DFT results

Calculations on TlBiO3 (R3c) with rev-vdW-DF2 yield a volume of the conventional unit cell (hexagonal axes) of 471.6 Å³ and a number of atoms in the cell of 30.
With DFT (PBEsol), we obtain for CuRbTe (No. 129) a volume of the conventional unit cell of 169.4 Å³ and a number of atoms in the cell of 6.
With r2SCAN+U, we obtain for NpBaCs2F8 (No. 119) a volume of the conventional unit cell of 487.2 Å³ and a number of atoms in the cell of 24.
Calculations on NbLa3Sb5 (No. 193) with DFT (r2SCAN) yield a volume of the conventional unit cell (Z = 2) of 505.6 Å³.
With DFT (r2SCAN), we obtain for AuLaO2 (No. 166) a volume of the conventional unit cell (hexagonal axes) of 232.7 Å³, a number of atoms in the cell of 12 and a volume per atom of 19.39 Å³.
Calculations on NiPt6In (P4/mmm) with DFT (PBEsol) yield a volume of the conventional unit cell (Z = 1) of 119.5 Å³ and a volume per atom of 14.94 Å³.
Calculations on Mn5CaS6 (No. 12) with DFT (PBE) (remark: not the ground state) yield a volume of the conventional unit cell (Z = 2) of 434.8 Å³.
With r2SCAN+rVV10, we obtain for cubic TiSrO3 (No. 221) a volume of the conventional unit cell (5 atoms) of 59.56 Å³.
Calculations on Ga2AlN3 (Cmc21) with DFT (r2SCAN) yield a volume of the conventional unit cell of 265.7 Å³ and a number of atoms in the cell of 24.
With DFT (r2SCAN), we obtain for Sn2TiZrS8 (No. 12) a volume of the conventional unit cell of 550.4 Å³, a number of formula units Z of 2 and a volume per atom of 22.93 Å³.
Calculations on Ni3GaTe2 (P63/mmc) with r2SCAN+rVV10 yield a volume of the conventional unit cell (12 atoms) of 216.6 Å³.
With DFT (LDA), we obtain for Al2NP (No. 160) a volume of the conventional unit cell (hexagonal axes) of 175.7 Å³ and a number of atoms in the cell of 12.
With DFT (PBEsol), we obtain for MgCaSi (No. 129) a volume of the conventional unit cell (6 atoms) of 137.0 Å³ and a volume per atom of 22.83 Å³.
With r2SCAN+U, we obtain for CoBiF6 (No. 2) a volume of the conventional unit cell (Z = 1) of 117.3 Å³.
Calculations on wolframite-type MoMnO4 with r2SCAN+U+rVV10 yield a volume of the conventional unit cell (12 atoms) of 135.6 Å³.
With DFT (PBE), we obtain for GeC3Si6 (No. 8) a volume of the conventional unit cell (Z = 2) of 289.1 Å³.
Calculations on KIF2 (No. 194) with DFT (PBEsol) yield a volume of the conventional unit cell of 205.5 Å³ and a number of formula units Z of 2.
With DFT (r2SCAN), we obtain for NiGe (No. 194) a volume of the conventional unit cell of 55.01 Å³, a number of atoms in the cell of 4 and a volume per atom of 13.75 Å³.
With r2SCAN+rVV10, we obtain for Rb2Ni3Se4 (Fmmm) a volume of the conventional unit cell of 863.6 Å³ and a number of atoms in the cell of 36.
With vdW-DF3-opt2, we obtain for Sc3PtNi2 (P4/mmm) a volume of the conventional unit cell of 96.69 Å³ and a number of formula units Z of 1.
With r2SCAN+rVV10, we obtain for CrTe5 (P2/m) a volume of the conventional unit cell (6 atoms) of 175.1 Å³.
Calculations on V2KP2 (No. 139) with DFT (r2SCAN) yield a volume of the conventional unit cell of 209.5 Å³ and a number of formula units Z of 2.
Calculations on SrP2O6 (No. 162) with r2SCAN+D4 yield a volume of the conventional unit cell of 97.07 Å³ and a number of formula units Z of 1.
Calculations on ZnCd3Te4 (No. 115) with PET-MAD-S 1.6 (machine-learned potential) yield a volume of the conventional unit cell of 267.4 Å³ and a number of formula units Z of 1.
With DFT (r2SCAN), we obtain for In2SbAlP3As (No. 6) a volume of the conventional unit cell (Z = 1) of 203.0 Å³.
Calculations on InZr3N5 (Cm) with DFT (r2SCAN) yield a volume of the conventional unit cell (72 atoms) of 969.8 Å³ and a volume per atom of 13.47 Å³.
With SG4, we obtain for AlLi2 (No. 65) a volume of the conventional unit cell of 192.3 Å³, a number of formula units Z of 4 and a volume per atom of 16.02 Å³.
With HSE06+D3, we obtain for C6H5ClN2 (No. 2) a volume of the conventional unit cell of 327.2 Å³ and a number of formula units Z of 2.
Calculations on Mn6Li16SeO23 (No. 8) with r2SCAN+U yield a volume of the conventional unit cell of 824.3 Å³ and a number of atoms in the cell of 92.
With DFT (LDA), we obtain for Hg3As2BrCl (P1) a volume of the conventional unit cell of 190.9 Å³, a number of atoms in the cell of 7 and a volume per atom of 27.28 Å³.
Calculations on TiPd3Au2 (Cmmm) with r2SCAN+rVV10 yield a volume of the conventional unit cell of 185.7 Å³, a number of atoms in the cell of 12 and a volume per atom of 15.48 Å³.
With DFT (r2SCAN), we obtain for ordered Mg0.25Zn0.75O (No. 6) a volume of the conventional unit cell of 94.83 Å³, a number of atoms in the cell of 8 and a volume per atom of 11.85 Å³.